We ran MACE-MPA-0 (machine-learned potential) on Heusler TiCo2Al and found that its frequency of the lowest Γ-point optical mode (negative values denote imaginary frequencies) is 224.9 1/cm.

When hexagonal V2GaC (P6_3/mmc, No. 194) ((0001)-plane biaxial strain: +1.5%) is calculated with SevenNet-0 (machine-learned potential), the frequency of the lowest Γ-point optical mode (negative values denote imaginary frequencies) is 64.87 1/cm.

We ran DFT (PBEsol) on rhombohedral Ni2PtAg3Bi6 (R-3, No. 148) ((0001)-plane biaxial strain: -0.5%) and found that its frequency of the lowest Γ-point optical mode (negative values denote imaginary frequencies) is 54.39 1/cm.

We ran DFT (PBEsol) on monoclinic Sc2WC2 (C2/c, No. 15) and found that its frequency of the lowest Γ-point optical mode (negative values denote imaginary frequencies) is 144.8 1/cm, its e-ph coupling constant is 0.303 and its electronic mean free path ℓ at 300 K is 6.317 nm.